First-principles data

Compound, Space group, Theory, Result
NiYSb, F-43m, BLYP, unit-cell volume 270.6 Å³; number of formula units Z 4; volume per atom 22.55 Å³
Cu3PdCa4, Pmm2, r²SCAN, unit-cell volume 188.6 Å³; number of atoms in the cell 8
In2Ga3As2Sb3, R3m, PET-OMAD-S (machine-learned potential), "unit cell volume (hexagonal axes, 30 atoms) 854.3 Å³"
calcium peroxide, C2/c, r²SCAN, volume of the unit cell 147.7 Å³; number of atoms in the cell 12
ordered Mg0.5Hg0.5S, I-42d, r²SCAN, conventional cell volume (16 atoms) 386.6 Å³
Y6AsS5, C2/m, HSE, cell volume 515.0 Å³; number of formula units Z 2
RuLaSi3, I4mm, PET-MAD-S 1.6 (machine-learned potential), unit cell volume 179.8 Å³; number of atoms in the cell 10; volume per atom 17.98 Å³
Cs2GeClBr5, I4mm, GGA-PBEsol, volume of the unit cell (18 atoms) 594.7 Å³
Ru2C3, P63/mmc, GGA-PBE, cell volume V 93.19 Å³; number of atoms in the cell 10
In4Al2NAs5, Pm, r²SCAN, volume of the unit cell 288.8 Å³; number of atoms in the cell 12
GaI3O9, P63, r²SCAN, unit cell volume 383.1 Å³; number of formula units Z 2; volume per atom 14.73 Å³
V3Re, P4/mmm, r²SCAN, volume of the unit cell (Z = 1) 53.89 Å³
Rh2O3(II)-type indium oxide, -, r2SCAN+D3(BJ), cell volume (20 atoms) 244.9 Å³; volume per atom 12.24 Å³
perovskite TiYO3, -, MS2, cell volume V (Z = 4) 230.0 Å³
elpasolite CLYC, Fm-3m, GGA-PBEsol, unit cell volume 1111 Å³; number of formula units Z 4
Al4Cu7CoMn4, P-43m, GGA-PBEsol, conventional cell volume 196.8 Å³; number of atoms in the cell 16; volume per atom 12.30 Å³